Formula & Theory & Remark & Result \\
\hline
Fm-3m Pt(110) on P-3m1 CaI2(0001) & r2SCAN+rVV10 & this method failed a lab check: work of separation & work of separation 0.612 J/m² \\
CaP(10-10) [P-62m] deposited on BP(110) [F-43m] & r2SCAN+rVV10 & - & work of separation 1.76 J/m²; shortest interfacial contact distance 2.05 angstrom; interface dipole -2.72 eV \\